[r²SCAN+rVV10] monoclinic BaCdF4 [C2/c]: E_form = -3.33 eV per atom
[PET-OMat-S+D3(BJ) (machine-learned potential)] Li6AsSb [P-6m2]: E_form = -0.70 eV per atom
[PBEsol] trigonal In7Sb2 [P-31m]: E_form = 0.04 eV per atom
[TM] tetragonal ScTiN2 [P4/mmm]: E_form = -1.90 eV per atom
[r2SCAN] triclinic Sc10B2Cl15 [P-1]: E_form = -2.04 eV per atom
[r2SCAN] Cs2WO4 [I-42m]: E_form = -2.31 eV per atom
[r²SCAN+rVV10] orthorhombic CeSbTe [Pnma]: E_form = -1.39 eV per atom
[r2SCAN] tetragonal Hf4AlGe [P4/mcc]: E_form = -0.52 eV per atom